First-principles data

Within DFT-PBEsol, a slab cut parallel to the (100) plane of SnPd$_{2}$Pt$_{2}$ (about 9 Å thick ({100} on the underlying tetragonal axes), with Cu for the outermost Pd) is found to have a work function of 4.85 eV.
Within DFT-HSE06, the (10-11) facet of trigonal Nb$_{10}$Ge$_{7}$ [P-31m, No. 162] (8.4 Å film) is found to have a work function of 3.85 eV.